DFT results

## Ir(111) bonded to C(110) (diamond structure)
r²SCAN+rVV10 with HSE06 band edges results
electron barrier: 4.08 eV

## VSi2 on H-terminated diamond(111)
r²SCAN with HSE06 band edges results
remark: this method failed its lab check
electron barrier: 4.78 eV
hole barrier: 0.52 eV

## Au(001)/β-Ga2O3(100) interface with Si on the Ga site, 2.83 x 10^14 cm^-2
r2SCAN results
remark: the Fermi level reaches a band edge; a lone dopant may differ; an idealized interface; this method failed its lab check on Si and Ge
electron barrier: -0.08 eV
hole barrier: 3.11 eV

## Pd3Sn on GaSb(110)
r²SCAN with HSE06 band edges results
remark: this method failed its lab check
electron barrier: 0.43 eV
hole barrier: 0.10 eV

## ZrRu on ZnO(10-10)
r²SCAN with HSE06 band edges results
remark: this method failed its lab check
electron barrier: -0.17 eV
hole barrier: 2.67 eV

## C2/m TaSb2(20-1) on Fdd2 Sr3P4(010)
r²SCAN+rVV10 with HSE06 band edges results
remark: this method failed a lab check: a barrier's change between two metals on one substrate
electron barrier: 0.870 eV
hole barrier: 0.631 eV

## HfCo2 on AlGaN2(10-10)
r²SCAN with HSE06 band edges results
remark: this method failed its lab check
electron barrier: 1.72 eV
hole barrier: 2.46 eV

## GdB6 on In2AsP(001)
r²SCAN with HSE06 band edges results
remark: this method failed its lab check; 4f levels left out
electron barrier: -0.29 eV
hole barrier: 1.04 eV